Q: What does PBEsol give for Ni?
A: The unit-cell volume (4 atoms) is 41.47 Å³ and the volume per atom is 10.37 Å³.

Task: estimate the vdW-DF3-opt2 result for Ca2Ge in Pnma.
Answer: unit cell volume 323.8 Å³ and number of formula units Z 4

Q: What does r2SCAN give for orthorhombic Co₆CdCu₂Si₃ in Cmmm?
A: The volume of the conventional unit cell (Z = 2) is 268.0 Å³ and the volume per atom is 11.17 Å³.

Task: estimate the r2SCAN result for orthorhombic KB₂C₄ in Amm2.
Answer: cell volume V (14 atoms) 191.1 Å³

Q: What does r2SCAN give for trigonal HfTiAl in P3̄m1?
A: The conventional cell volume (6 atoms) is 110.4 Å³.

Q: What does PBE give for orthorhombic Al₃GaN₂As₂ in Fmm2?
A: The unit cell volume (32 atoms) is 521.9 Å³ and the volume per atom is 16.31 Å³.

Q: What does PBEsol give for V₂CSn MAX phase in P6₃/mmc?
A: The unit cell volume is 105.2 Å³ and the number of formula units Z is 2.

Task: estimate the PBEsol result for CsLiS in R-3m.
Answer: volume of the unit cell (hexagonal axes) 542.9 Å³ and number of atoms in the cell 18